DFT results

orthorhombic Ge2Sc (Cmcm)
functional: r2SCAN meta-GGA
absorption cross section per unit volume of a small sphere in water from 400 to 700 nm: 15 μm²/μm³
absorption cross section per unit volume of a small sphere in water from 700 to 1350 nm: 4.7 μm²/μm³